formula  symmetry  case  theory  remark  result
InNbO4  C2/m  electrons  HSE06 + spin-orbit coupling  -  Seebeck coefficient S at T = 900 K and doping concentration 1e+18 cm⁻³ -801 μV K⁻¹; Seebeck coefficient S at T = 900 K and doping concentration 1e+19 cm⁻³ -602 μV K⁻¹; Seebeck coefficient S at T = 900 K and doping concentration 1e+20 cm⁻³ -404 μV K⁻¹; Seebeck coefficient S at T = 900 K and doping concentration 1e+21 cm⁻³ -204 μV K⁻¹
Ba₃InB₉O₁₈  #176  electrons  r²SCAN + spin-orbit coupling  -  Seebeck coefficient S at T = 900 K and doping concentration 1e+18 cm⁻³ -563 μV K⁻¹; Seebeck coefficient S at T = 900 K and doping concentration 1e+19 cm⁻³ -366 μV K⁻¹; Seebeck coefficient S at T = 900 K and doping concentration 1e+20 cm⁻³ -175 μV K⁻¹
ThSiSe  #139  electrons  r²SCAN + spin-orbit coupling  The undoped crystal's own electrons and holes change the coefficient by 10 μV/K or more up to 10²⁰ per cm³ at 300 K, up to 10²¹ at 600 K and up to 10²¹ at 900 K, and the second set's often at heavier doping and lower temperature too. Those values, of which some even have their sign reversed, hang on the overlap, and on giving electrons and holes the same relaxation time. r2SCAN can close a real gap. HSE06 gives these bands no gap  Seebeck coefficient S at T = 900 K and doping concentration 1e+18 cm⁻³ 24 μV K⁻¹; Seebeck coefficient S at T = 900 K and doping concentration 1e+19 cm⁻³ 23 μV K⁻¹; Seebeck coefficient S at T = 900 K and doping concentration 1e+20 cm⁻³ 17 μV K⁻¹
LuBi₃O₆  #148  electrons  r²SCAN + spin-orbit coupling  -  Seebeck coefficient S at T = 900 K and doping concentration 1e+18 cm⁻³ -739 μV K⁻¹; Seebeck coefficient S at T = 900 K and doping concentration 1e+19 cm⁻³ -541 μV K⁻¹; Seebeck coefficient S at T = 900 K and doping concentration 1e+20 cm⁻³ -343 μV K⁻¹; Seebeck coefficient S at T = 900 K and doping concentration 1e+21 cm⁻³ -148 μV K⁻¹
CaZnTi₂O₆  #15  electrons  HSE06 + spin-orbit coupling  -  Seebeck coefficient S at T = 900 K and doping concentration 1e+18 cm⁻³ -801 μV K⁻¹; Seebeck coefficient S at T = 900 K and doping concentration 1e+19 cm⁻³ -603 μV K⁻¹; Seebeck coefficient S at T = 900 K and doping concentration 1e+20 cm⁻³ -404 μV K⁻¹; Seebeck coefficient S at T = 900 K and doping concentration 1e+21 cm⁻³ -202 μV K⁻¹
La₂OS₂  #14  holes  r²SCAN + spin-orbit coupling  -  Seebeck coefficient S at T = 900 K and doping concentration 1e+18 cm⁻³ 715 μV K⁻¹; Seebeck coefficient S at T = 900 K and doping concentration 1e+19 cm⁻³ 517 μV K⁻¹; Seebeck coefficient S at T = 900 K and doping concentration 1e+20 cm⁻³ 319 μV K⁻¹; Seebeck coefficient S at T = 900 K and doping concentration 1e+21 cm⁻³ 133 μV K⁻¹
AlCl₃  #12  holes  r²SCAN + spin-orbit coupling  -  Seebeck coefficient S at T = 900 K and doping concentration 1e+18 cm⁻³ 827 μV K⁻¹; Seebeck coefficient S at T = 900 K and doping concentration 1e+19 cm⁻³ 628 μV K⁻¹; Seebeck coefficient S at T = 900 K and doping concentration 1e+20 cm⁻³ 431 μV K⁻¹; Seebeck coefficient S at T = 900 K and doping concentration 1e+21 cm⁻³ 240 μV K⁻¹
MgSb₂F₁₂  #2  electrons  HSE06 + spin-orbit coupling  -  Seebeck coefficient S at T = 900 K and doping concentration 1e+18 cm⁻³ -604 μV K⁻¹; Seebeck coefficient S at T = 900 K and doping concentration 1e+19 cm⁻³ -406 μV K⁻¹; Seebeck coefficient S at T = 900 K and doping concentration 1e+20 cm⁻³ -216 μV K⁻¹; Seebeck coefficient S at T = 900 K and doping concentration 1e+21 cm⁻³ -66 μV K⁻¹